Calculated properties

Compound & Space group & Method & Cell volume V [Å³] & Number of formula units Z \\
\hline
cubic RbAu & Fm-3m, no. 225 & vdW-DF-cx & 320.6 & 4 \\
GaAlSiO4 & P63 & r²SCAN & 201.5 & 2 \\